Simulation summary

Formula; Space group; Theory; Unit cell volume (16 atoms) [Å³]
LiAg3I4; I-42m, no. 121; r²SCAN+rVV10; 541.4